DFT results

| Formula | Space group | Functional | Quasiparticle band narrowing at the Fermi energy (G₀W₀ on top of r²SCAN) [%] | Occupied bandwidth from G₀W₀ on top of r²SCAN [eV] | Fermi-level renormalisation factor Z from single-shot GW on r²SCAN |
|---|---|---|---|---|---|
| intermetallic HfMo2 | #227 | G0W0 from r²SCAN | 2 | 6.97 | 0.722 |